First-principles data

K3B2As3 (Cmcm, no. 63) by HSE06 -> calculated band gap 1.6 eV
Ba3Y2F12 (P4/mbm, no. 127), at 300 K by r2SCAN -> median free path (heat carriers) 4.5 nm, median speed (heat carriers) 1.8 km/s, median lifetime (heat carriers) 2.5 ps
BaCu2GeSe4 (P3_121, no. 152), substitutional Sb on the Ge site (Sb_Ge) by r²SCAN+rVV10 with HSE06 band edges -> unpaired electrons (charge +1) 0.00, unpaired electrons (charge 0) 1, unpaired electrons (charge -1) 0.00
Ca2Au3Al2 (Cmcm) by r2SCAN -> width of hyperbolic range 0.00 eV, mean interband ε2 from 800 to 2500 nm 44